Computed values

* IrVI6 (P-31m): r2SCAN+U+rVV10 principal EFG component V_zz at the V site 6.12 ×10²¹ V/m², (V_xx − V_yy)/V_zz at the V site 0.01, absolute value of the nuclear quadrupole coupling constant of vanadium 7.70 MHz, frequency of the uppermost V NQR line 1.65 MHz, principal EFG component V_zz at the I site 58.0 ×10²¹ V/m², (V_xx − V_yy)/V_zz at the I site 0.96
* In₃AlSb₄ (P4̄3m, no. 215): Boltzmann equation in r2SCAN ratio of coherence conductivity κ_c to total lattice thermal conductivity κ_L at room temperature (BTE with the r2SCAN functional) 0.80 %, lattice thermal conductivity anisotropy ratio κ_max/κ_min at room temperature (BTE, r2SCAN) 1.00, minimum over directions of the lattice thermal conductivity κ_l at room temperature from r2SCAN Boltzmann transport 12.79 W/m·K, mean relative phonon linewidth at room temperature (BTE, r2SCAN) 0.71 %, directionally averaged lattice contribution to the thermal conductivity at room temperature (DFT, r2SCAN) 12.79 W/m·K
* sinoite (Si₂ON₂), N_O defect: HSE06 hybrid DFT zero-phonon line for electron capture in charge state 0 4.46 eV, Franck–Condon shift for electron capture at charge 0 1.09 eV, average phonon energy for electron capture in charge state 0 94 meV, lower bound on the Huang–Rhys factor S for electron capture in charge state 0 11.6, classical electron capture barrier for charge state 0 2.60 eV, PL band maximum ħω_max for radiative capture of a CBM electron in charge state 0 3.37 eV
* Ti₃NbAl₂ (P3̄m1, no. 164): r2SCAN meta-GGA crystal density 4.85 g/cm^3, decomposition energy (negative if stable) 1 meV per atom, cohesive energy 4.97 eV per atom, Fermi-level density of states 0.98 per eV per atom